Computed values

DFT (LDA) gives UIr2Ge2 (P4/nmm, no. 129) (remark: not the ground state; doubtful) a cell volume V of 168.8 Å³ and a number of formula units Z of 2.
r²SCAN+rVV10 predicts that Ba2PbSb2 (Immm, no. 71) has a cell volume V of 365.6 Å³ and a number of formula units Z of 2.
EAM (force field) gives Fe2Ni3 (R-3m, no. 166) a cell volume V (hexagonal axes, 15 atoms) of 159.8 Å³.
DFT (LDA) predicts that TaZrWMo (F-43m, no. 216) has a cell volume V of 267.8 Å³, a number of atoms in the cell of 16 and a volume per atom of 16.74 Å³.